Calculated properties

Formula & Symmetry & Method & Result \\
\hline
Cu$_2$GaLa & R$\bar{3}$m & PET-OMat-S (machine-learned potential) & unit cell volume (hexagonal axes) 236.0 Å³; number of formula units Z 3 \\
Ru$_2$Sn$_3$Zr$_3$ & P$\bar{6}$2m & r²SCAN & unit cell volume 161.0 Å³; number of atoms in the cell 8; volume per atom 20.12 Å³ \\
ilmenite-type silver bismuthate & - & SevenNet-l3i5 (machine-learned potential) & unit cell volume (hexagonal axes) 461.5 Å³; number of formula units Z 6 \\
CaHfO$_3$ (calcium hafnate) & P6$_3$/mmc & PBEsol & unit cell volume (Z = 6) 417.1 Å³ \\
AsClMg$_2$ & R3m & PBE+D3(BJ) & unit cell volume (hexagonal axes, 12 atoms) 312.8 Å³ \\
CsGdHgSe$_3$ & Cmcm & PBE+D3 & unit cell volume (24 atoms) 746.4 Å³ \\
CoNiPt$_2$Si$_4$ & Pm & MACE-MPA-0 (machine-learned potential) & unit cell volume (8 atoms) 108.4 Å³ \\
ZrO2 & Pbcn & PBEsol & unit cell volume (36 atoms) 455.0 Å³ \\
Ba2MgTeO6 & Fm-3m & HSE06 & unit cell volume (Z = 4) 534.2 Å³; volume per atom 13.36 Å³ \\
Suzuki-type Li6MgCl8 & Fm-3m & HSE06 & unit cell volume (Z = 4) 1088 Å³; volume per atom 18.13 Å³ \\
Ga$_3$InSb$_5$V & R3m & PET-OMat-S (machine-learned potential) & unit cell volume (hexagonal axes, 30 atoms) 938.9 Å³ \\
L12-ordered CoPt$_3$ & - & HSE06 & unit cell volume 58.49 Å³; number of atoms in the cell 4; volume per atom 14.62 Å³ \\
SrFe$_2$As$_2$ (Sr-122) & I4/mmm & revPBE+D3 & unit cell volume (Z = 2) 177.6 Å³ \\
ordered LiCl$_{0.5}$Br$_{0.5}$ & Amm2 & PET-OMat-S (machine-learned potential) & unit cell volume 165.2 Å³; number of atoms in the cell 8; volume per atom 20.65 Å³ \\
BeCLa$_3$N$_2$ & P4/mmm & r²SCAN & unit cell volume 125.4 Å³; number of formula units Z 1 \\
Li3Mg5SnAs3 & R3m & r²SCAN & unit cell volume (hexagonal axes, Z = 3) 765.0 Å³; volume per atom 21.25 Å³ \\
B$_2$Mo$_3$ & P4/mbm & r²SCAN & unit cell volume (Z = 2) 113.7 Å³ \\
Ca$_4$IrLa$_4$Ru & I4/mmm & mBEEF & unit cell volume (Z = 2) 729.2 Å³ \\
CaFeO3 & P21/c & HSE06 & unit cell volume (20 atoms) 212.0 Å³ \\
GeHfSi$_3$Ti & C2 & rev-vdW-DF2 & unit cell volume 190.1 Å³; number of formula units Z 2 \\
B2 LiMg & Pm$\bar{3}$m & r²SCAN & unit cell volume 40.52 Å³; number of atoms in the cell 2 \\
zinc blende cadmium sulfide & - & Stillinger-Weber (force field) & unit cell volume 198.7 Å³; number of atoms in the cell 8; volume per atom 24.83 Å³ \\
WB3 & P-6m2 & r²SCAN & unit cell volume 34.92 Å³; number of formula units Z 1 \\
Li$_3$VO$_4$ (lithium orthovanadate) & C2/m & HISS & unit cell volume (16 atoms) 129.8 Å³ \\